baddeleyite (ZrO2), Ti(Zr)–Ga(Zr) complex by HSE06 (remark: a level of Ga_Zr–Ti_Zr may be missing) -> total magnetization for charge state q = 0 1 μB, total magnetization for charge state q = -1 0 μB, total magnetization for charge state q = -2 1 μB, total magnetization for charge state q = -3 2 μB
KLaP2S6 (space group P21/c) by r2SCAN -> shear modulus G 12.9 GPa, tensile modulus 33.1 GPa, transverse contraction ratio 0.28, mass density 2.89 g/cm3, bulk modulus (K) 23.8 GPa, universal anisotropy index (5G_V/G_R + K_V/K_R − 6) 0.93
Sn2VF8 (space group C2/m) by r2SCAN+U+rVV10 -> mean atoms-in-molecules (AIM) charge on Sn 1.68 e, mean atoms-in-molecules (AIM) charge on V 2.44 e, mean atoms-in-molecules (AIM) charge on F -0.73 e
Mg4HfGeO8 (space group F-43m) by WC -> mean atomic volume 10.9 A^3/atom
a-Zr0.67La0.25Ta0.08O1.92 by r2SCAN+rVV10 (remark: a learned potential made the glass) -> isochoric specific heat capacity from harmonic phonons at 500 K 0.467 J/(g K), isochoric specific heat capacity from harmonic phonons at 600 K 0.481 J/(g K)
Ta2Nb5Pt (space group I4/mmm) by r2SCAN -> number of 5d electrons per tantalum atom in filled states 4.0, tantalum 5d band centre (filled states only, Fermi level at zero) -1.89 eV, number of 4d electrons per niobium atom in filled states 4.3, niobium 4d band centre (filled states only, Fermi level at zero) -2.01 eV, number of 5d electrons per platinum atom in filled states 8.7, platinum 5d band centre (filled states only, Fermi level at zero) -4.38 eV
Nb2Pb (space group I4/mmm) by HSE06 -> bulk modulus B_0 158 GPa
Ca2ZnO2Br2 (space group I4/mmm) by r2SCAN+rVV10 -> energy above the hull (EAH) 40 meV/atom, E_coh 4.48 eV/atom, mass density 4.35 g/cm3
Pd5Cu4Al (space group P4/mmm) by r2SCAN -> Drude plasma energy ħΩ_p 5.12 eV, RMS Fermi velocity 7.50 ×10⁵ m/s, resistivity–mean free path product (ρλ) 14.8 ×10⁻¹⁶ Ω m², minimum plasma frequency 4.88 eV, largest intraband plasma frequency 5.23 eV, resistivity × MFP along the best axis 13.5 ×10⁻¹⁶ Ω m²
Rb2GeS3 (space group C2/m), S vacancy, site 4i at 0.39 0 0.59, in the growth that favours it most by r2SCAN+rVV10 with HSE06 band edges (remark: further charges may be stable) -> defect formation enthalpy with the Fermi energy at midgap 0.72 eV
Ca2Ru2Si2B (space group C2/m), 99Ru Mössbauer effect by r2SCAN -> Ru Mössbauer shift δ (w.r.t. Ru metal) -0.11 mm/s, Ru quadrupole interaction eQV_zz 0.45 mm/s, V_zz at the Ru nucleus 5.79 ×10²¹ V/m², asymmetry parameter of the electric field gradient at Ru 0.38
MgMnTa2Se6 (space group P-1) by r2SCAN+rVV10 -> mass density 6.95 g/cm3, signed distance to the hull of all other phases (positive above) 54 meV/atom, E_coh 4.81 eV/atom, electronic density of states at the Fermi level N(E_F) 0.30 per eV per atom
Li4Ca(BO3)2 (space group Pnnm) by r2SCAN -> mean atomic volume 9.9 A^3/atom
Li3MnPu2S6 (space group C2/m) by r2SCAN -> μ_Mn -4.39 μB, μ_Pu 4.33 μB
rocksalt TmAs by r2SCAN -> shear modulus G 63.0 GPa, tensile modulus 152 GPa, transverse contraction ratio 0.21, mass density 8.66 g/cm3, bulk modulus (K) 86.9 GPa, universal anisotropy index (5G_V/G_R + K_V/K_R − 6) 0.42
Ca3Cu2O4F2 (space group I4/mmm) by r2SCAN -> mean Cu spin moment together with the spin it induces in its surroundings 0.59 μB
MnFe2SiGe (space group Pm) by PBEsol -> calculated band gap E_g 0.00 eV
Li4TaNb3O12 (space group R3), point defect Ti(Nb), Wyckoff site 3a, x = 0, y = 0, z = 0.86 by HSE06 (remark: further charges may be stable) -> transition level ε(3+/2+) measured from the VBM 1.23 eV, transition level ε(3+/2+) measured down from the CBM 3.88 eV, transition level ε(2+/-) measured from the VBM 1.33 eV, transition level ε(2+/-) measured down from the CBM 3.78 eV
Ag2BiSbSe4 (space group Imma), point defect Ag(Bi), at the allowed chemical potentials that minimize its formation energy by r2SCAN with HSE06 band edges (remark: further charges may be stable) -> defect formation enthalpy with the Fermi energy at midgap -0.55 eV
AgMnO2 (space group C2/m) by r2SCAN+U shifted to the HSE06 gap -> long-wavelength index of refraction 2.42, ε_inf 5.86, real refractive index (589 nm) 2.59, double refraction at long wavelengths 0.307, birefringence at a wavelength of 589 nm 0.348, photon energy hν at the 1 per micron onset of direct absorption 2.67 eV
U2Pt2In (100) surface (space group P4/mbm), slab thickness = 11.5 Å by LDA (remark: not the ground state) -> magnetic moment 0.84 μB per atom
Ca2GaGeN (space group P2_1/m) by r2SCAN + SOC (remark: The undoped crystal's own electrons and holes change the coefficient by 10 μV/K or more up to 10¹⁹ per cm³ at 300 K, up to 10¹⁹ at 600 K and up to 10²⁰ at 900 K, and the second set's often at heavier doping and lower temperature too. Those values hang on the gap, and on giving electrons and holes the same relaxation time. r2SCAN usually makes a gap too narrow. HSE06 gives these bands a gap of 0.42 eV) -> intrinsic thermopower at 300 K with a scattering rate proportional to the density of states 231 uV/K, intrinsic thermopower at 600 K with a scattering rate proportional to the density of states 155 uV/K, intrinsic thermopower at 900 K with a scattering rate proportional to the density of states 130 uV/K
MnFe5CoGe (space group Pm) by PBEsol -> heat of formation -0.04 eV/atom
W2VSnS8 (space group Imm2) by r2SCAN -> magnetic moment 0.11 μB per atom